{"compound": "Mn7Ni", "space_group": "Pmmm", "method": "PBEsol+DMFT", "Sommerfeld coefficient γ [mJ/(mol K²)]": 47.376}
{"compound": "Ta2VSi2", "space_group": "P4/mbm", "method": "PBEsol+DMFT", "Sommerfeld coefficient γ [mJ/(mol K²)]": 10.735}
{"compound": "AlB2-type VB2", "method": "PBEsol+DMFT", "Sommerfeld coefficient γ [mJ/(mol K²)]": 3.501, "measured": "Sommerfeld coefficient = 4.74 mJ/(mol K²)"}
{"compound": "Ni2CoBa6Ge3", "space_group": "Cm", "method": "PBEsol+DMFT", "Sommerfeld coefficient γ [mJ/(mol K²)]": 32.48}
{"compound": "Co3Si", "space_group": "P6_3/mmc", "system": "-3% uniaxial strain along [1-100]", "method": "PBEsol+DMFT", "Sommerfeld coefficient γ [mJ/(mol K²)]": 18.924}
{"compound": "TiCu3", "space_group": "Pmmn", "method": "PBEsol+DMFT", "Sommerfeld coefficient γ [mJ/(mol K²)]": 7.872}
{"compound": "MoAu2Cu", "space_group": "P4mm", "method": "PBEsol+DMFT", "Sommerfeld coefficient γ [mJ/(mol K²)]": 6.788}
{"compound": "Rh2YB2C", "space_group": "I4/mmm", "method": "PBEsol+DMFT", "Sommerfeld coefficient γ [mJ/(mol K²)]": 4.560}